Calculated properties

With PET-OMAD-S (machine-learned potential), we obtain for TlCu₃S₂ (space group P3̄m1, No. 164) a unit cell volume of 130.1 Å³ and a number of atoms in the cell of 6.
Calculations on InAl₄P₄Sb (space group Imm2, No. 44) with GGA-PBEsol yield a unit cell volume of 457.9 Å³ and a number of formula units Z of 2.
With GGA-PBEsol, we obtain for MgZn₂O₃ (space group Cmc2₁, No. 36) a cell volume (Z = 4) of 284.5 Å³.
Calculations on TiFeCo2 (space group Fm-3m) with GGA-PBEsol yield a unit cell volume (Z = 4) of 188.0 Å³.